Simulation summary

Task: estimate the r2SCAN+rVV10 result for SrSnSe₂ (space group P2₁/c).
Answer: nearest neighbours (Sn–Se) 2.73 Å and nearest neighbours (Sr–Se) 3.11 Å

Q: What does r²SCAN give for CaBiO₂At (space group I4mm)?
A: The energy above hull is 0.0 meV/atom, the density is 7.31 g/cm³ and the formation energy with spin-orbit coupling is -1.775 eV/atom.

Task: estimate the r²SCAN result for Sc₅As₄S (space group I4/m).
Answer: bulk modulus 94 GPa

Task: estimate the r²SCAN result for Ni2RhB (space group Cmcm).
Answer: interband ε2 (3 eV) 11 and interband ε2 (5 eV) 6.7

Task: estimate the r²SCAN result for Y6SnP2Se3 (space group C2/m) (remark: metallic, and in good metals electrons carry most of the heat).
Answer: bulk over shear modulus 1.57, longitudinal sound speed 5.15 km/s, transverse sound speed 3.02 km/s, mean sound speed 3.35 km/s, Debye temperature 342 K and minimum lattice thermal conductivity 0.73 W/(m K)

Q: What does r2SCAN+SOC give for conduction electrons in SrCl₂·6H₂O (space group P321)?
A: The Seebeck coefficient at 900 K (doping 1e+18 per cm³) is -539 μV/K, the Seebeck coefficient at 900 K (doping 1e+19 per cm³) is -342 μV/K and the Seebeck coefficient at 900 K (doping 1e+20 per cm³) is -160 μV/K.

Task: estimate the r²SCAN result for La₂MgGa₆ (space group P3̄m1).
Answer: electrons per atom (filled shells, La 5d) 2.3, band centre from the Fermi level (filled shells, La 5d) -2.35 eV, electrons per atom (filled shells, La 4f) 0.2, band centre from the Fermi level (filled shells, La 4f) -1.61 eV, electrons per atom (filled shells, Ga 4s) 1.1 and band centre from the Fermi level (filled shells, Ga 4s) -6.17 eV

Task: estimate the RPA@r2SCAN result for Ti₂S₂SeTe (space group Pm).
Answer: formation energy -1.1 eV/atom

Task: estimate the PBEsol result for CaTiB4 (space group P6/mmm).
Answer: lowest optical phonon at the zone centre (negative if imaginary) 216.7 cm⁻¹, resistivity from phonons at 300 K (in the basal plane) 11.25 μΩ cm, resistivity from phonons at 300 K (along c) 19.71 μΩ cm, electron-phonon coupling constant λ 0.320 and electrons' mean free path at 300 K 11.40 nm

Q: What does r²SCAN give for Pb₂CdTeO₆ (space group C2/c)?
A: The electron effective mass is 0.90 m_e.

Task: estimate the r²SCAN result for ZrAgGa (space group P6̄2m).
Answer: states at the Fermi level 0.28 per eV per atom

Q: What does HSE06 give for Sr₂N₂Cl (space group C2/c)?
A: The theoretical band gap is 1.0 eV.